Rh(111) on NaCl(001) (rock salt structure) by r2SCAN+rVV10 -> interface spacing 2.76 Å
HfO2(100) (polar orthorhombic hafnia type)–Co(0001) interface by r2SCAN+rVV10 -> interface spacing 1.53 Å
Ir(001) on LaInO3(100) (orthorhombic perovskite structure) by r2SCAN+rVV10 -> interface spacing 1.54 Å
Cu(111) on CaSnO3(001) (orthorhombic perovskite structure) by r2SCAN+rVV10 -> interface spacing 1.63 Å